DFT results

Q: What does PBEsol+DMFT at 600 K with a fixed double counting, paramagnetic give for MnGaGe in P4/nmm?
A: The paramagnet's gap by DMFT is 0.0 eV, the largest instantaneous local moment along one axis by DMFT is 3.00 μB and the lasting local moment by DMFT is 2.55 μB.

Q: What does PBEsol+DMFT at 600 K with a fixed double counting, paramagnetic give for Co3Cu5 intermetallic in No. 123 (double counting: fixed, bands: pbesol, kelvin: 600)?
A: The paramagnet's gap by DMFT is 0.0 eV, the mass enhancement by DMFT is 2.15, the electronic heat capacity coefficient γ by DMFT, per formula unit is 46.4 mJ/(mol K²), the paramagnet's largest lasting local moment along one axis by DMFT is 0.86 μB and the largest instantaneous local moment along one axis by DMFT is 1.62 μB.

Task: estimate the r²SCAN+DMFT at 600 K with a fixed double counting, paramagnetic result for the cobalt manganese tantalum telluride Co3MnTa4Te8 in No. 156 (double counting: fixed, bands: r2scan, kelvin: 600).
Answer: paramagnet's gap by DMFT 0.0 eV, lasting local moment by DMFT 2.01 μB and instantaneous local moment by DMFT 2.56 μB

Task: estimate the r²SCAN+DMFT at 600 K with a fixed double counting, paramagnetic result for Zr4CoPd4Pb4 intermetallic in No. 111 (double counting: fixed, bands: r2scan, kelvin: 600).
Answer: paramagnet's gap by DMFT 0.0 eV, mass enhancement by DMFT 1.26, electronic heat capacity coefficient γ by DMFT, per formula unit 29.1 mJ/(mol K²), paramagnet's largest lasting local moment along one axis by DMFT 0.44 μB and largest instantaneous local moment along one axis by DMFT 1.45 μB